When cubic MnNiAs (manganese nickel arsenide) (F-43m) (double counting: fixed, kelvin: 600) is calculated with r²SCAN+DMFT at 600 K with a fixed double counting, paramagnetic, the calculated paramagnetic-phase band gap from dynamical mean-field theory is 0.0 eV, the maximum single-axis long-lived local moment of the paramagnetic phase from DMFT is 3.70 μ_B and the maximum instantaneous local moment along a single axis (DMFT) is 3.85 μ_B.
When the 121Sb Mössbauer spectrum of ZnTlSb (Pnma) is calculated with r²SCAN+rVV10, the Sb Mössbauer isomer shift with respect to InSb is -0.13 mm/s, the Sb quadrupole coupling constant is 0.45 mm/s, the antimony electric field gradient (Vzz) is -1.03 ×10²¹ V/m² and the EFG asymmetry parameter η at the Sb site is 0.37.
When CO2 (Pbcn) (at 1.5 GPa) is calculated with TASK (remark: doubtful), the hole effective mass (harmonic mean over directions) is 3.192 mₑ.
We ran optB86b-vdW on CsK8Br (I4/mmm) and found that its volume per atom is 66.1 Å3/atom.